Calculated properties

Compound; Space group; Method; Remark; Spin polarisation of a current along its best direction [%]; Largest altermagnetic splitting [eV]; Mean altermagnetic splitting [eV]
YCrTeO6; P-31c; r²SCAN; not an altermagnet; 0.00; 0.00; 0.000
AgFeF5; C2/c; r2SCAN+U; not an altermagnet; 0.00; 0.00; 0.000
Li2Fe3O5; Cmcm; r2SCAN+U; -; 0.00; 0.00; 0.000
Cr2SbO6; P42/mnm; r2SCAN+U; not an altermagnet; 0.00; 0.00; 0.000